* PdSi7O16 (C2, #5): r²SCAN conventional cell volume 725.3 Å³, number of formula units Z 2, volume per atom 15.11 Å³
* zinc-blende FeN: PBE (remark: doubtful) unit cell volume (Z = 4) 76.77 Å³
* MoMnRuZn (F-43m, #216): PBEsol volume of the conventional unit cell (Z = 4) 210.9 Å³
* Ti5VCrBi (Pmm2, #25): PBEsol conventional cell volume 129.1 Å³, number of atoms in the cell 8